Calculations on Rb5(HF2)F4·2H2O (#56) with DFT-r2SCAN (remark: without LO-TO splitting) yield a highest optical phonon frequency at Γ of 3158 cm-1.
Calculations on Y3FeO6 (Cmc21) (at 300 K) with r²SCAN+U yield a median mean free path (MFP) of heat-conducting phonons of 50 nm, a median vg (heat carriers) of 3.3 km/s and a median lifetime of the phonons responsible for heat conduction of 11 ps.
Calculations on Hf2FeCu (Fm-3m) with DFT-r2SCAN (remark: without LO-TO splitting) yield a highest optical phonon frequency at Γ of 173 cm-1.
With r²SCAN+D3(BJ), we obtain for Te4O4Se3S (#8) a ρ of 5.763 g/cm3, a mean nearest-neighbor separation of 2.150 angstrom, a unit-cell parameter a of 8.581 angstrom, a b-axis length of 7.335 angstrom, a c of 8.453 angstrom and a conventional unit-cell parameter β of 114.0 degrees.
Calculations on Hg6S2SeTe3 (#156) with PET-OMat-S (machine-learned potential) yield an elastic tensor component C44 of 11.29 GPa, a Poisson's ratio from the Hill-averaged bulk and shear moduli of 0.344, a vL (polycrystal) of 2.747 km/s, a transverse elastic wave velocity in the polycrystal of 1.339 km/s and a Debye characteristic temperature from elastic data of 140.3 K.
With DFT-r2SCAN, we obtain for TiRhCuSi2 (#119) (on the lattice of ZrRhCuSi2) a (ρλ)_c of 12.93 10⁻¹⁶ Ω m².
Calculations on arsenopyrite-type RhP2 (P21/c) with DFT-r2SCAN yield a B0 of 181 GPa.
With DFT-r2SCAN, we obtain for CaAgAuGa2 (#44) a volume per atom of 20.5 Å^3/atom.
With r²SCAN with spin–orbit coupling, we obtain for TaCo2Pd (P4/mmm) an orbital moment μL of Co for spins parallel to the c axis of 0.029 μ_B and an orbital contribution to the Co magnetic moment with spins oriented along the a axis of 0.034 μ_B.
Calculations on CuInSb2Se5 (#36) with r²SCAN+rVV10 yield a mean Bader effective charge QB of Cu of 0.42 e, a mean Bader effective charge QB of In of 1.15 e, a mean Bader effective charge QB of Sb of 0.99 e and a mean Bader effective charge QB of Se of -0.71 e.
Calculations on amorphous Hf–La–Y–Si–O (18.9 at.% Hf, 6.8 at.% La, 6.8 at.% Y, 3.2 at.% Si and 64.4 at.% O) with DFT-r2SCAN (remark: a learned potential made the glass) yield an εs of 19.762.
With sX-LDA, we obtain for C6H14F2N2O10Sn2 (P-1) a theoretical VBM–CBM gap of 3.77 eV.
With DFT-r2SCAN, we obtain for La4ZnGa3 (001) (#139) (terminated by a half-occupied layer of ZnGa, with 2 La beneath) a work function of 3.93 eV.
Calculations on BeZnGe2As4 (#82) (+4.5% shear strain between [100] and [001]) with PBEsol+D3(BJ) yield a theoretical VBM–CBM gap of 0.32 eV.
With HSE06 with spin-orbit coupling, we obtain for W2O5I2 (#12) a proportion of Rashba-type spin texture at the CB edge calculated with HSE06 of 0.00 %, a valley splitting at the valence band maximum (HSE06) of 0.000 meV and a HSE06 lowest direct band gap minus fundamental band gap, both including spin–orbit coupling of 0.00 eV.
With DFT-r2SCAN, we obtain for MgMn6GaGe5 (#8) a plasma frequency of 1.84 eV, a root mean square (RMS) electron velocity on the Fermi surface of 2.47 ×10⁵ m/s, a figure of merit ρ0λ of 38.8 ×10⁻¹⁶ Ω m², a minimum plasma frequency of 1.63 eV, a maximum plasma frequency of 2.17 eV and a product of resistivity and electron mean free path along the most favourable axis of 28.3 ×10⁻¹⁶ Ω m².
With DFT-r2SCAN, we obtain for Y2ZrN3 (#139) a ρ of 6.31 g/cm3, an energy above the convex hull of competing phases of 33 meV/atom, a cohesive energy per atom of 6.66 eV/atom and a D(EF) of 0.18 per eV per atom.
With HSE06 with spin–orbit coupling, we obtain for mobile electrons in Y3GaO6 (#36) a maximum power factor per unit relaxation time (PF/τ) at 300 K of 2.8 ×10¹⁰ W/(m K² s), a maximum power factor per unit relaxation time (PF/τ) at 600 K of 7.5 ×10¹⁰ W/(m K² s) and a maximum power factor per unit relaxation time (PF/τ) at 900 K of 13 ×10¹⁰ W/(m K² s).
With DFT-r2SCAN, we obtain for MgH2Se2O8 (011) (#14) (terminated by O (out of HO), with a half-occupied layer of O, Se, H, H (out of HO) and 2 O beneath) an occupied surface-state energy referenced to the valence band top of 0.51 eV and an azimuthally averaged tensile surface stress of 0.4 N/m.
Calculations on YAgW2O8 (#12) (at 600 K) with DFT-r2SCAN yield an a-axis phonon thermal conductivity κph of 0.92 W/(m K), a b-axis lattice thermal conductivity of 0.92 W/(m K) and a κ_lat (c axis) of 1.0 W/(m K).
Calculations on Sr2LaGaS5 (#62) with DFT-r2SCAN yield a ρ of 4.01 g/cm3, an energy above the convex hull of competing phases of 26 meV/atom and a cohesive energy per atom of 4.83 eV/atom.
Calculations on C21H17ClFN3O2 (#1) with r²SCAN+rVV10 yield a mean C Bader volume of 9.7 Å³, a mean H Bader volume of 6.3 Å³, a mean O Bader volume of 18.8 Å³, a mean N Bader volume of 12.1 Å³, a mean Cl Bader volume of 31.3 Å³ and a mean F Bader volume of 16.0 Å³.
With PBE0, we obtain for a Zr-site vacancy in m-ZrO2 (remark: the host may rearrange around v_Zr(-1); v_Zr can rearrange into a lower defect) an ε(-1/-4) − Ev of 2.41 eV.
Calculations on a neutral O-site vacancy in ordered Hf0.75Zr0.25O2 (#2) (O-rich) with DFT-r2SCAN yield an E_f of 6.68 eV.